triclinic IrP3O9 (P-1), mobile electrons | r2SCAN + spin-orbit coupling | Seebeck coefficient at 900 K (doping 1e+18 per cm³): -778 μV/K | Seebeck coefficient at 900 K (doping 1e+19 per cm³): -580 μV/K | Seebeck coefficient at 900 K (doping 1e+20 per cm³): -382 μV/K | Seebeck coefficient at 900 K (doping 1e+21 per cm³): -185 μV/K
monoclinic Cr2Pd4Cu3 (C2/m) | r2SCAN meta-GGA | volume: 13.8 Å³/atom
monoclinic Mg3PN (P2_1/m) | r2SCAN + spin-orbit coupling | valence spin splitting: 0.00 meV | valence spin splitting coefficient α: 0.00 eV Å | conduction spin splitting: 0.00 meV | conduction spin splitting coefficient α: 0.00 eV Å
trigonal In5GaAs6 (P31m) | PET-MAD-S 1.6 (machine-learned potential) | lowest optical phonon at the zone centre (negative if imaginary): 48.86 cm⁻¹ | mean lattice thermal conductivity at 300 K: 15.09 W/(m K) | lattice thermal conductivity across the c axis at 300 K: 15.16 W/(m K) | lattice thermal conductivity along the c axis at 300 K: 14.94 W/(m K) | mean lattice thermal conductivity at 300 K with a single isotope of each element: 15.11 W/(m K)
HfZrMn4 (F-43m), spins tetrahedral | DFT-LDA | volume: 13.3 Å³/atom
monoclinic La4Pt3Cu (Pm) | r2SCAN meta-GGA | elastic constant (C46): -1.0 GPa
orthorhombic Mo5RuCuAl (Pmm2) | HSE06 hybrid DFT | theoretical band gap: 0.00 eV
monoclinic TbHo3S6 (P2_1/m), N on the S site (N_S), site 2e at 0.4 0.25 0.56 | r2SCAN with HSE06 band edges (remark: further charges may be stable; 4f levels left out) | transition level above valence band (0/-1): 0.29 eV | transition level below conduction band (0/-1): 1.60 eV
Ni2SnSb (P-6m2) | HSE06 hybrid DFT | lowest optical phonon at the zone centre (negative if imaginary): 134.5 cm⁻¹
9R-barium metasilicate, +1.5% biaxial strain in the (0001) plane, other dimensions held | DFT (PBEsol) (remark: doubtful: two programs disagree under PBEsol) | energy relative to the unstrained cell: 5.287 meV/atom
trigonal GePb2 (P3m1) | HSE06 hybrid DFT | theoretical band gap: 0.00 eV
monoclinic Nb10C7 (C2/m) | r2SCAN meta-GGA | interband ε2 (3 eV): 17 | interband ε2 (5 eV): 11
hexagonal Ti3Cr2Ge3 (P6_3/mcm) | r2SCAN+rVV10 | energy of formation: -0.50 eV/atom
ZrSiO glass (atomic ratio Zr:Si:O = 16.7:16.7:66.7), N interstitial defect (N_i), mean over sites, Fermi level at the valence band's top, against N2 molecules | HSE06 hybrid DFT (remark: this method failed its lab check; a learned potential made the glass) | formation energy (charge +1): 1.17 eV | formation energy (charge 0): 3.62 eV | formation energy (charge -1): 6.54 eV | formation energy (charge -2): 10.50 eV | formation energy (charge -3): 13.61 eV
Fe2Zn (I4/mmm) | r2SCAN + spin-orbit coupling | magnetic anisotropy constant: 1.81 MJ/m³ | magnetic anisotropy energy: 0.21 meV per magnetic atom | magnetic anisotropy field: 2.8 T | magnetic hardness parameter: 0.93 | bound on the energy product: 519 kJ/m³ | spin magnetisation: 1.61 T
monoclinic FeV2O6 (C2/m) | r2SCAN+U | distance to the next valence band of its spin: 0.83 eV